First-principles data

According to vdW-DF3-opt1, AsBeCs (P63/mmc) has a volume of the conventional unit cell (6 atoms) of 153.9 Å³.
According to DFT-r2SCAN, AgCd2AlSe4 (Pmm2) has a unit cell volume of 215.7 Å³ and a number of formula units Z of 1.